Al$_{4}$CoEu$_{2}$Ge$_{2}$ (I4/mmm, No. 139) / r2SCAN / average partial charge on europium by Bader partitioning 1.19 e / average partial charge on cobalt by Bader partitioning -3.99 e / average partial charge on aluminum by Bader partitioning 1.45 e / average partial charge on germanium by Bader partitioning -2.09 e
CsVOCl4 (C2) / r2SCAN+rVV10 / average partial charge on cesium by Bader partitioning 0.89 e / average partial charge on vanadium by Bader partitioning 2.06 e / average partial charge on oxygen by Bader partitioning -0.71 e / average partial charge on chlorine by Bader partitioning -0.56 e